compound & space group & case & method & remark & result \\
\hline
Ni3O4 & C2/m & - & r2SCAN+U & - & plasma frequency 0.24 eV; rms Fermi velocity 1.01 ×10⁵ m/s; resistivity times mean free path 909 ×10⁻¹⁶ Ω m²; lowest plasma frequency 0.03 eV; highest plasma frequency 0.31 eV; resistivity times mean free path along best axis 564 ×10⁻¹⁶ Ω m² \\
C18H14ClNO4 & P-1 & - & HSE06 & - & calculated band gap 4.21 eV \\
Ag10InSn & C2/m & +3% biaxial strain in the (001) plane, other dimensions held & r2SCAN & - & lowest optical phonon at the zone centre (negative if imaginary) 35.82 cm⁻¹ \\
Si (111)/NbAu2 interface & - & - & r2SCAN with HSE06 band edges & this method failed its lab check & electron barrier 0.55 eV; hole barrier 0.57 eV \\
Rb2NaWF6 & Fm-3m & - & r2SCAN+U & - & electrons per atom (filled shells, Rb 4p) 6.0; band centre from the valence band top (filled shells, Rb 4p) -10.51 eV; electrons per atom (filled shells, W 5d) 3.8; band centre from the valence band top (filled shells, W 5d) -2.55 eV; electrons per atom (filled shells, F 2p) 5.7; band centre from the valence band top (filled shells, F 2p) -4.90 eV \\
CoNiCu8 & P2/m & - & PBEsol+SOC & - & net magnetic moment 0.18 μB per atom \\
MnAu3 & I4/mmm & - & MACE-MPA-0 (machine-learned potential) & not the ground state & bulk modulus 122 GPa \\
RbTbCdTe3 & Cmcm & - & r2SCAN+rVV10 & 4f levels left out & gap slope with pressure -103 meV/GPa; calculated gap slope with log volume 2.18 eV; calculated least direct gap slope with log volume 0.93 eV; hydrostatic bulk modulus 21.1 GPa \\
HfTiCoIn & P4mm & - & HSE06 & doubtful & net magnetic moment 0.13 μB per atom \\
B2 YRh(111) & Pm-3m & a half layer of Rh termination above Y & r2SCAN & - & surface energy 1.52 J/m² \\
Tl2PdAs2Se6 & P-3 & - & r2SCAN+rVV10 & - & field gradient Vzz (Se) -36.8 ×10²¹ V/m²; field gradient's asymmetry (Se) 0.63 \\
C18H10Cl2O2S2 & P-1 & at 0.5 GPa & HSE06+D3 & - & longest distance from O to its first shell of neighbours 1.224 Å; change in volume -4.048 % \\
HfTe3 & P2_1/m & - & r2SCAN+rVV10 & - & mean on site force constant (Hf) 149 N/m; mean on site force constant (Te) 96 N/m \\
LaCuNb2O7Br & P4/mmm & - & r2SCAN shifted to the HSE06 gap & - & refractive index at long wavelengths 2.32; electronic permittivity 5.41; refractive index at 589 nm 2.67; birefringence at long wavelengths 0.113; birefringence at 589 nm 0.398; onset of direct absorption at 1 per μm 1.88 eV \\
Ta3SbS8 & P6_3mc & - & r2SCAN & - & volume 22.5 Å³ per atom \\
Dy4MgRh & F-43m & - & r2SCAN & - & unscreened plasma energy of free electrons 1.37 eV; lowest plasmon 12.51 eV; plasmonic quality −ε1/ε2 at 633 nm 0.01; sunlight absorbed by an opaque piece 41 %; daylight through a 10 nm film 22 %; mean interband ε2 from 800 to 2500 nm 40 \\